First-principles data

Task: estimate the DFT (r2SCAN) result for cubic Mg3Al2Si3O12 (space group Ia-3d) (calculated at 600 K).
Answer: frequency below which heat is carried in 100 nm grains (50%) 162 cm-1 and frequency below which heat is carried in 100 nm grains (90%) 575 cm-1

Task: estimate the DFT (r2SCAN) result for rhombohedral YSc2 (space group R-3m).
Answer: states at the Fermi level 0.81 per eV per atom

Q: What does r²SCAN with HSE06 band edges give for Mo3Si on InAs(110) (remark: this method failed a lab check: a barrier's change between two contacts on one III–V crystal; this method failed a lab check: a barrier's change between two nitrides or other such compounds on Si or Ge)?
A: The electron barrier is -0.61 eV and the hole barrier is 0.86 eV.

Q: What does DFT (LDA) give for Ti2Si (space group I4/mcm)?
A: The density of states within about 0.4 eV of the Fermi level is 0.662 states/eV per atom.

Q: What does r²SCAN+U give for orthorhombic ZnGaCrO4 (space group Imma) (calculated at 600 K)?
A: The lattice thermal conductivity is 12 W/(m K), the isotopically pure lattice thermal conductivity is 12 W/(m K), the lattice thermal conductivity in 100 nm grains is 6.7 W/(m K), the lattice thermal diffusivity is 3.3 mm²/s, the isochoric heat capacity is 3.69 MJ/(m³ K) and the heat capacity weighted anharmonic linewidth percent of frequency is 2.3.

Q: What does DFT (r2SCAN) give for tetragonal Ca3TiO5 (space group P4/mbm)?
A: The formation energy is -3.3 eV per atom.

Q: What does r²SCAN shifted to the HSE06 gap give for AgAlSi3O8 (space group P-1)?
A: The onset of direct absorption at 1 per μm is 6.43 eV, the calculated onset above band gap is 1.58 eV, the onset of direct absorption at 10 per μm is 7.84 eV, the direct absorption at 589 nm is 0.00 per μm and the efficiency of an ideal solar cell 0.5 μm thick by direct absorption is 0.0 %.

Task: estimate the DFT (r2SCAN) result for MoCoP (space group P-62m).
Answer: formation energy -0.6 eV per atom

Task: estimate the DFT (r2SCAN) result for the (001) facet of β-V2O(PO4) (space group I4_1/amd) (slab: large).
Answer: adsorption energy of H by r2SCAN -0.34 eV

Q: What does DFT (r2SCAN) give for hexagonal Zn3N2 (space group P6_3mc)?
A: The density is 5.76 g/cm³, the energy above competing phases is 55 meV/atom and the cohesive energy is 2.77 eV/atom.
Experimentally, Zn3N2 (cubic D5_3 type, Ia-3) has a density of 6.22 g/cm³.

Q: What does hybrid DFT (HSE06) give for Mg on Zn's site next to interstitial F in InGaZnO4 (space group P2/m) (an ordered alloy) (remark: Mg_Zn–F_i can rearrange into a lower defect)?
A: The net spin moment (charge 0) is 1 μB and the net spin moment (charge -1) is 0 μB.

Q: What does HISS+SOC give for tetragonal CaGaSiN (space group P4/nmm)?
A: The density of states within about 0.2 eV of the Fermi level is 0.042 states/eV per atom.

Q: What does r²SCAN + SOC give for monoclinic CoNi2RhIr (space group P2_1/m)?
A: The spin magnetisation is 0.90 T.

Q: What does r²SCAN+rVV10 give for orthorhombic YbIn2Se4 (space group Cccm) (calculated at 300 K)?
A: The median free path (heat carriers) is 14 nm, the median speed (heat carriers) is 1.6 km/s and the median lifetime (heat carriers) is 8.0 ps.

Q: What does hybrid DFT (HSE06) give for rhombohedral Mg2Mn3O8 (space group R-3m)?
A: The electronic permittivity is 5.10, the refractive index is 2.26, the birefringence is 0.496, the reflectance below the gap is 0.149 and the electronic polarisability is 18.2 Å³ per formula unit.

Q: What does r²SCAN+rVV10 with HSE06 band edges give for O on As's site in Ba2Sr3As4 (space group P21/c) (site 4e at 0.4 0.53 0.68, in the growth that favours it most)?
A: The formation energy with Fermi level in mid gap is 1.82 eV.